Computed values

crystal, space group, functional, remark, result
MnF4, P21/c, r2SCAN+U+rVV10, -, highest lattice vibrational frequency 799 cm⁻¹; highest long-wavelength LO phonon frequency ω_LO 799 cm⁻¹; centroid of the phonon DOS 351 cm⁻¹; Θ_D from the first moment of the phonon DOS 672 K; largest gap in the phonon spectrum 61 cm⁻¹; E_ZPE 65.2 meV atom⁻¹
LaMg2ZnP3, P63/mmc, r2SCAN, -, highest lattice vibrational frequency 423 cm⁻¹; centroid of the phonon DOS 209 cm⁻¹; Θ_D from the first moment of the phonon DOS 402 K; largest gap in the phonon spectrum 9 cm⁻¹; E_ZPE 38.9 meV atom⁻¹; mass-specific isochoric heat capacity at 298 K 0.458 J g⁻¹ K⁻¹
TaVO5, P4/n, r2SCAN, -, highest lattice vibrational frequency 1040 cm⁻¹; highest long-wavelength LO phonon frequency ω_LO 1028 cm⁻¹; centroid of the phonon DOS 396 cm⁻¹; Θ_D from the first moment of the phonon DOS 760 K; largest gap in the phonon spectrum 172 cm⁻¹; E_ZPE 73.7 meV atom⁻¹
sodium manganese chloride (Na2MnCl4), "Pbam, #55", r2SCAN+U, -, highest lattice vibrational frequency 281 cm⁻¹; highest long-wavelength LO phonon frequency ω_LO 281 cm⁻¹; centroid of the phonon DOS 149 cm⁻¹; Θ_D from the first moment of the phonon DOS 286 K; largest gap in the phonon spectrum 0 cm⁻¹; E_ZPE 27.7 meV atom⁻¹
Ga4GeSb2Se, "I-42m, #121", r2SCAN+rVV10, -, highest lattice vibrational frequency 271 cm⁻¹; highest long-wavelength LO phonon frequency ω_LO 271 cm⁻¹; centroid of the phonon DOS 154 cm⁻¹; Θ_D from the first moment of the phonon DOS 296 K; largest gap in the phonon spectrum 13 cm⁻¹; E_ZPE 28.7 meV atom⁻¹
Co2(TeO3)Cl2, "P21/m, #11", r2SCAN+U+rVV10, -, highest lattice vibrational frequency 786 cm⁻¹; highest long-wavelength LO phonon frequency ω_LO 786 cm⁻¹; centroid of the phonon DOS 277 cm⁻¹; Θ_D from the first moment of the phonon DOS 531 K; largest gap in the phonon spectrum 48 cm⁻¹; E_ZPE 51.5 meV atom⁻¹
BaNiCo3O8, R-3m, r2SCAN+U, "may be too low, without LO-TO splitting", highest lattice vibrational frequency 665 cm⁻¹
BaMgMnTe3, Cmcm, r2SCAN+rVV10, -, highest lattice vibrational frequency 243 cm⁻¹; highest long-wavelength LO phonon frequency ω_LO 243 cm⁻¹; centroid of the phonon DOS 112 cm⁻¹; Θ_D from the first moment of the phonon DOS 215 K; largest gap in the phonon spectrum 7 cm⁻¹; E_ZPE 20.9 meV atom⁻¹
Sr4N2F5, Immm, r2SCAN, "has imaginary modes; may be too low, without LO-TO splitting", highest lattice vibrational frequency 1230 cm⁻¹
yttrium copper fluoride (YCu2F8), "I422, #97", r2SCAN, "has imaginary modes; may be too low, without LO-TO splitting", highest lattice vibrational frequency 639 cm⁻¹
Gd2NCl3, "Pbcn, #60", r2SCAN, -, highest lattice vibrational frequency 607 cm⁻¹; centroid of the phonon DOS 200 cm⁻¹; Θ_D from the first moment of the phonon DOS 383 K; largest gap in the phonon spectrum 99 cm⁻¹; E_ZPE 37.1 meV atom⁻¹; mass-specific isochoric heat capacity at 298 K 0.311 J g⁻¹ K⁻¹